compound & symmetry & system & method & result \\
\hline
NbRhP & Pnma & - & DFT (PBEsol) & phonon-limited resistivity at 300 K along the best direction 123.10 μΩ cm; ratio of the highest to the lowest resistivity by direction 1.29; phonon-limited resistivity at 77 K by Ziman's formula 26.28 μΩ cm; rise of the phonon-limited resistivity with temperature at 300 K 0.357 % per K; Drude lifetime of the electrons at 300 K 3.9 fs; plasma energy in PBEsol 2.95 eV \\
Sc5MgB4N4 & R-3m & spin-orbit: if heavy & DFT (r2SCAN) & phonon-limited resistivity at 300 K along the best direction 22.59 μΩ cm; ratio of the highest to the lowest resistivity by direction 125.07; phonon-limited resistivity at 77 K by Ziman's formula in r2SCAN, with any correction for spin-orbit coupling 1.05 μΩ cm; rise of the phonon-limited resistivity with temperature at 300 K in r2SCAN, with any correction for spin-orbit coupling 0.542 % per K; Drude lifetime of the electrons at 300 K in r2SCAN, with any correction for spin-orbit coupling 23.0 fs; plasma energy in r2SCAN, with any correction for spin-orbit coupling 2.51 eV \\